Formula; Space group; Method; Remark; Result
Ba₃MoS₆; P2₁/c; r²SCAN; -; cell volume V (Z = 4) 1169 Å³
Sn₂Pb₃Si₃; P3m1; PET-OMAD-S (machine-learned potential); -; "volume of the conventional unit cell 229.2 Å³; number of atoms in the cell 8"
Sr6CoRuSi; P21/m; r²SCAN; -; "conventional cell volume 1467 Å³; number of atoms in the cell 36"
Na3Li2CrO4; Pmn21; PBE+U; -; unit cell volume (Z = 2) 243.8 Å³
L12 VRh₃; -; OFR2; -; "cell volume 53.24 Å³; number of atoms in the cell 4"
TiSi₅C₆; P3m1; r²SCAN; -; unit-cell volume (Z = 1) 129.3 Å³
Fe2Al; P-3m1; EAM (force field); -; "cell volume 38.18 Å³; number of formula units Z 1"
Sr₂BiBr; R3̄m; PET-OMat-S (machine-learned potential); -; "volume of the conventional unit cell (hexagonal axes, 12 atoms) 467.0 Å³; volume per atom 38.91 Å³"
Zr4CoCu; I422; GGA-PBE; -; conventional cell volume (Z = 2) 223.5 Å³
Hf₂P₂Se; P3̄m1; GGA-PBEsol; -; cell volume V (5 atoms) 98.24 Å³
Ba₄Hf₃O₁₀; I4/mmm; MACE-MPA-0 (machine-learned potential); -; "volume of the conventional unit cell 537.7 Å³; number of atoms in the cell 34; volume per atom 15.82 Å³"
Bi₂S₃; R3̄; LDA; -; "unit-cell volume (hexagonal axes) 832.7 Å³; number of atoms in the cell 30; volume per atom 27.76 Å³"
UMn2; Cmcm; LDA; -; "unit cell volume 319.9 Å³; number of formula units Z 8"
LuNi₂B₂C; I4/mmm; MS2; -; unit-cell volume (12 atoms) 124.2 Å³
MnFe; P4/mmm; GGA-PBE; doubtful; "cell volume V 21.22 Å³; number of formula units Z 1"
CsRb₂I₃Br₆; C2/m; GGA-PBEsol; -; "volume of the conventional unit cell 894.1 Å³; number of formula units Z 2"
ordered ZrBr₀.₅Cl₁.₅; P6̄m2; HSEsol; -; "unit cell volume 277.1 Å³; number of atoms in the cell 12"
orthorhombic perovskite CaTiO₃; -; r²SCANh; -; unit-cell volume (Z = 4) 221.2 Å³
NiBr₂; P3̄m1; rev-vdW-DF2; -; "cell volume 69.55 Å³; number of atoms in the cell 3"
Ni2GaGe3; R3m; r²SCAN; -; "cell volume (hexagonal axes) 270.4 Å³; number of atoms in the cell 18"
ZnInGaTe₄; I4̄; r²SCAN+rVV10; -; "unit cell volume (Z = 2) 447.6 Å³; volume per atom 31.97 Å³"
TiP₃N₆; P6̄2c; r²SCAN+rVV10; -; "conventional cell volume 237.4 Å³; number of formula units Z 2"
Mo₂Rh₁₂SnGe; I4/mmm; r²SCAN; -; "unit cell volume 457.9 Å³; number of formula units Z 2"
CaY₈Mn₇O₂₄; P1̄; r²SCANh; -; "unit cell volume 456.8 Å³; number of formula units Z 1"